{"compound": "Mn4GeS8", "space_group": "F222", "method": "r²SCAN", "magnetic moment [μB/formula unit]": 0.00}
{"compound": "GeBr2 (germanium dibromide)", "space_group": "Fd-3m, no. 227", "method": "r²SCAN", "magnetic moment [μB per formula unit]": 0.00}
{"compound": "W(AsO3)(AsO4)", "space_group": "C2, no. 5", "method": "r2SCANh", "total magnetic moment [μB/formula unit]": 0.00}
{"compound": "LuYInSbO7", "space_group": "Imma, no. 74", "method": "r²SCAN", "net magnetic moment [μB/formula unit]": 0.00}